Simulation summary

| compound | space group | case | method | result |
|---|---|---|---|---|
| Li2EuSiS4 | I-42m | - | r²SCAN | electron density-of-states effective mass 0.27 m_0; Nc at room temperature 3.6e+18 per cm³; spacing of the two lowest conduction bands in the spin channel of the CBM 1.47 eV; energy separation to the opposite-spin conduction band minimum 0.19 eV; ΔE to next VB (same spin) 0.00 eV; ΔE to VB top of opposite spin 2.17 eV |
| SrSe2F10 | C2/c | - | r2SCAN+rVV10 | ΔE_hull 0.0 meV atom⁻¹; cohesive energy 3.65 eV per atom; crystal density 4.28 g/cm³ |
| BaCaTe2 | R-3m | - | r2SCAN+rVV10 shifted to the HSE06 gap | refractive index n (λ → ∞) 2.39; electronic dielectric constant 5.71; refractive index at 589 nm 2.59; double refraction at long wavelengths 0.017; Δn(589 nm) 0.032; absorption threshold for vertical transitions at α = 1 μm⁻¹ 2.94 eV |
| Cs2Cd3SnSe6 | C2/c | temperature: 300 | r2SCAN+rVV10 | c-axis lattice thermal conductivity at room temperature from the Boltzmann transport equation with r2SCAN 0.26 W/m·K |
| Ba4Zn4N | I4/mmm | Rb substituting for Ba, 1 in 16 | PBEsol | DOS within ~0.4 eV of EF 0.699 states/eV per atom |
| HfCrGa5 | P4/mmm | - | r²SCAN | average volume of hafnium atoms by Bader partitioning 14.8 Å^3; average volume of chromium atoms by Bader partitioning 12.4 Å^3; average volume of gallium atoms by Bader partitioning 18.0 Å^3 |
| B2 MgPd | - | - | r²SCAN | crystal density 6.93 g/cm³; decomposition energy ΔEd (compound minus competing phases) -78 meV atom⁻¹; cohesive energy 3.63 eV per atom; D(EF) 0.40 per eV per atom |
| AgMn3O8 | C2/m | - | r2SCAN+U | B/G ratio 2.13; longitudinal acoustic velocity 4.93 km/s; speed of sound (transverse waves) 2.65 km/s; mean sound velocity vm 2.96 km/s; TD 380 K; glass limit of κ_lat 1.1 W/m·K |